We ran DFT (r2SCAN) on Sr2CuF8 (space group P-1) and found that its energy above hull is 87 meV/atom, its cohesive energy is 4.16 eV/atom and its density is 4.32 g/cm³. When CaSnB2S6 (space group R-3) is calculated with DFT (r2SCAN), the energy above hull is 74 meV/atom, the cohesive energy is 4.36 eV/atom, the density is 2.93 g/cm³ and the formation energy with spin-orbit coupling is -0.813 eV/atom. When Pr2(CO3)3 (space group I2_13) is calculated with DFT (r2SCAN) (remark: 4f levels left out), the energy above hull is 0.0 meV/atom and the density is 3.63 g/cm³. We ran DFT (r2SCAN) on BaLa2Co (space group C2/m) and found that its energy above hull is 89 meV/atom, its cohesive energy is 3.61 eV/atom and its density is 5.28 g/cm³.